First-principles data

When orthorhombic PVO$_{4}$ (Cmcm, No. 63) is calculated with PBEsol, the unit-cell volume (Z = 4) is 255.3 Å³.
We ran PBE+D3(BJ) on rhombohedral ReSSe (R3m, No. 160) and found that its unit cell volume (hexagonal axes) is 161.0 Å³ and its number of atoms in the cell is 9.
We ran r2SCAN on monoclinic FeSi$_{3}$ (C2/c, No. 15) and found that its conventional cell volume (160 atoms) is 2280 Å³.
We ran r2SCAN on tetragonal Tl$_{4}$BaV$_{2}$O$_{8}$ (I4$_{1}$/a, No. 88) and found that its volume of the unit cell (60 atoms) is 1141 Å³.
When TiSe2 (P42/nmc) is calculated with r2SCAN, the conventional cell volume is 128.6 Å³ and the number of atoms in the cell is 6.
When trigonal NaCaUCl$_{6}$ (P3, No. 143) is calculated with r2SCAN+rVV10, the cell volume is 206.6 Å³ and the number of formula units Z is 1.
When monoclinic Y$_{2}$ScInN$_{4}$ (Cm, No. 8) is calculated with PET-OMAD-S+D3(BJ) (machine-learned potential), the unit cell volume (16 atoms) is 204.5 Å³.
We ran r2SCAN on tetragonal HfZr$_{4}$C$_{4}$ (I4/m, No. 87) and found that its unit-cell volume (18 atoms) is 260.5 Å³ and its volume per atom is 14.47 Å³.
When monoclinic Pb$_{2}$HgSn$_{3}$Se$_{6}$ (C2/m, No. 12) is calculated with PET-MAD-S 1.6 (machine-learned potential), the unit-cell volume (24 atoms) is 683.6 Å³ and the volume per atom is 28.48 Å³.
We ran PBEsol on tetragonal TaNbC$_{2}$ (P4/nmm, No. 129) and found that its volume of the unit cell is 87.82 Å³, its number of formula units Z is 2 and its volume per atom is 10.98 Å³.
When rhombohedral AgAsO$_{3}$ (R-3, No. 148) is calculated with r2SCAN, the volume of the conventional unit cell (hexagonal axes) is 358.5 Å³, the number of atoms in the cell is 30 and the volume per atom is 11.95 Å³.
We ran r2SCAN on monoclinic Ca$_{3}$NbO$_{5}$ (C2/m, No. 12) and found that its unit cell volume is 515.9 Å³ and its number of atoms in the cell is 36.
When orthorhombic BaCaLa$_{2}$O$_{5}$ (Immm, No. 71) is calculated with r2SCAN, the unit cell volume (Z = 2) is 311.0 Å³.
We ran r2SCAN on KBa2CrTa2O9 (P-3m1) and found that its unit cell volume (Z = 1) is 194.7 Å³.
When monoclinic Li$_{2}$BiSbSe$_{4}$ (P2/m, No. 10) is calculated with r2SCAN, the unit cell volume (Z = 1) is 190.2 Å³.
We ran PBE on cubic Y$_{3}$Fe$_{6}$Si$_{2}$ (Im-3m, No. 229) and found that its unit-cell volume (Z = 4) is 688.2 Å³.